DFT-r2SCAN gives tetragonal Sc2HfGe2 (space group P4/mbm) a Sc 3d electron count per atom (filled states) of 1.9, a Sc 3d-band center vs. E_F (occupied states) of -1.59 eV, a Hf 5d electron count per atom (filled states) of 3.0, a Hf 5d-band center vs. E_F (occupied states) of -1.53 eV, a Ge 4s electron count per atom (filled states) of 1.4 and a Ge 4s-band center vs. E_F (occupied states) of -8.67 eV.
DFT-r2SCAN predicts that YAu2Ge (space group Cmcm) has an Y 4d electron count per atom (filled states) of 2.1, an Y 4d-band center vs. E_F (occupied states) of -2.93 eV, an Au 5d electron count per atom (filled states) of 9.6, an Au 5d-band center vs. E_F (occupied states) of -5.00 eV, a Ge 4s electron count per atom (filled states) of 1.5 and a Ge 4s-band center vs. E_F (occupied states) of -8.87 eV.
DFT-r2SCAN gives orthorhombic Ba2Zn2Sn3 (space group Cmcm) a Sn 5p electron count per atom (filled states) of 3.6 and a Sn 5p-band center vs. E_F (occupied states) of -2.24 eV.
r2SCAN+rVV10 gives monoclinic C16H8N4 (space group P2_1/c) a C 2p electron count per atom (filled states) of 2.7, a mean energy of the filled carbon 2p states measured from the valence band edge of -4.89 eV, a H 1s electron count per atom (filled states) of 0.7, a mean energy of the filled hydrogen 1s states measured from the valence band edge of -5.54 eV, a N 2p electron count per atom (filled states) of 3.5 and a mean energy of the filled nitrogen 2p states measured from the valence band edge of -4.02 eV.
DFT-r2SCAN predicts that Sc2TiInC (space group P4/mmm) has an In 5p electron count per atom (filled states) of 2.8, an In 5p-band center vs. E_F (occupied states) of -1.96 eV, a C 2p electron count per atom (filled states) of 3.5 and a C 2p-band center vs. E_F (occupied states) of -2.98 eV.
DFT-r2SCAN predicts that monoclinic La8CoAu2 (space group C2/m) has a La 5d electron count per atom (filled states) of 2.3, a La 5d-band center vs. E_F (occupied states) of -1.28 eV, a La 4f electron count per atom (filled states) of 0.1, a La 4f-band center vs. E_F (occupied states) of -1.05 eV, a Co 3d electron count per atom (filled states) of 7.7 and a Co 3d-band center vs. E_F (occupied states) of -1.96 eV.
DFT-r2SCAN gives tetragonal Pd12Al3Bi (space group P4/mmm) a Pd 4d electron count per atom (filled states) of 9.3, a Pd 4d-band center vs. E_F (occupied states) of -2.81 eV, an Al 3p electron count per atom (filled states) of 1.9, an Al 3p-band center vs. E_F (occupied states) of -3.91 eV, a Bi 6s electron count per atom (filled states) of 1.7 and a Bi 6s-band center vs. E_F (occupied states) of -11.22 eV.
r2SCAN+U predicts that Li2UPuF8 (space group I-4) has a Pu 5f electron count per atom (filled states) of 5.2, a mean energy of the filled plutonium 5f states measured from the valence band edge of -2.11 eV, a F 2p electron count per atom (filled states) of 5.6 and a mean energy of the filled fluorine 2p states measured from the valence band edge of -6.90 eV.
r2SCAN+rVV10 predicts that monoclinic CrUSe4 (space group P2/m) has a Cr 3d electron count per atom (filled states) of 4.7, a mean energy of the filled chromium 3d states measured from the valence band edge of -1.80 eV, a U 6d electron count per atom (filled states) of 2.6, a U 5f electron count per atom (filled states) of 2.8, a mean energy of the filled uranium 5f states measured from the valence band edge of -0.65 eV and a Se 4p electron count per atom (filled states) of 4.3.
DFT-r2SCAN predicts that monoclinic NbMnNi4 (space group C2/m) has a Nb 4d electron count per atom (filled states) of 4.4, a Nb 4d-band center vs. E_F (occupied states) of -3.27 eV, a Mn 3d electron count per atom (filled states) of 5.6, a Mn 3d-band center vs. E_F (occupied states) of -3.04 eV, a Ni 3d electron count per atom (filled states) of 8.8 and a Ni 3d-band center vs. E_F (occupied states) of -2.13 eV.
DFT-r2SCAN predicts that orthorhombic BaV2O5(SeO3) (space group Pnma) has an O 2p electron count per atom (filled states) of 4.8 and a mean energy of the filled oxygen 2p states measured from the valence band edge of -2.19 eV.
r2SCAN+rVV10 predicts that monoclinic La6Ge2BiTe3 (space group C2/m) has a La 5d electron count per atom (filled states) of 2.0, a La 4f electron count per atom (filled states) of 0.2, a La 4f-band center vs. E_F (occupied states) of -1.78 eV, a Ge 4s electron count per atom (filled states) of 1.4, a Ge 4s-band center vs. E_F (occupied states) of -7.54 eV and a Ge 4p electron count per atom (filled states) of 3.1.